r2SCAN predicts that MoTe2O7 (P21/c) has a formation energy of -1.5 eV per atom.

r2SCAN predicts that K4Mo2O6S2·3H2O (C2/c) has an electrons per atom (filled shells, H 1s) of 0.4, a band centre from the valence band top (filled shells, H 1s) of -6.71 eV, an electrons per atom (filled shells, S 3p) of 4.8 and a band centre from the valence band top (filled shells, S 3p) of -0.61 eV.

r2SCAN gives triclinic dimagnesium diborate (01-1) (O-terminated, with Mg beneath) a surface energy of 0.9 J/m².

r2SCAN gives tetragonal Ti2TaZn (P4/mmm) a quadrupole coupling size (Ta) of 1108 MHz, a highest NQR line (Ta) of 237 MHz, a field gradient Vzz (Zn) of -4.85 ×10²¹ V/m², a field gradient's asymmetry (Zn) of 0.00, a quadrupole coupling size (Zn) of 14.3 MHz and a highest NQR line (Zn) of 4.29 MHz.

r2SCAN with HSE06 band edges gives a zinc-on-indium antisite defect in cubic spinel zinc thioindate (in the growth limit that most favours this defect) a formation energy with Fermi level at valence band top (charge +3) of -0.53 eV, a formation energy with Fermi level at valence band top (charge +2) of 0.43 eV, a formation energy with Fermi level at valence band top (charge +1) of 1.77 eV and a formation energy with Fermi level at valence band top (charge -1) of 2.25 eV.

r2SCAN+SOC gives TiIrCu2 (P4/mmm) a density of states within about 0.2 eV of the Fermi level of 0.827 states/eV per atom.

r2SCAN+rVV10 gives rhombohedral CdAlBiTe (R3m) a lattice thermal conductivity in its best direction at 300 K by the Boltzmann equation in r2SCAN of 6.50 W/(m K).

r2SCAN gives half-Heusler HfCoSb (T = 600 K) a lattice thermal conductivity of 10 W/(m K), an isotopically pure lattice thermal conductivity of 11 W/(m K), a lattice thermal conductivity in 100 nm grains of 7.4 W/(m K), a lattice thermal diffusivity of 4.7 mm²/s, an isochoric heat capacity of 2.23 MJ/(m³ K) and a heat capacity weighted anharmonic linewidth percent of frequency of 1.1.

r2SCAN with HSE06 band edges predicts that a substitutional lanthanum impurity at the strontium site in trigonal ordered Ba0.5Sr0.5ZnOSe (P3m1) (in the growth limit that most favours this defect) has a formation energy with Fermi level in mid gap of -0.54 eV.

r2SCAN predicts that Fe6Ni5Zn (Cmmm) has a states at the Fermi level of 0.60 per eV per atom.

r2SCAN predicts that alpha-rhombohedral elemental boron (T = 600 K) has a frequency below which heat is carried (50%) of 193 cm-1 and a frequency below which heat is carried (90%) of 448 cm-1.

r2SCAN with HSE06's shift predicts that amorphous Ge22Te70Se8 (remark: a learned potential made the glass) has a refractive index at 1550 nm of 4.279.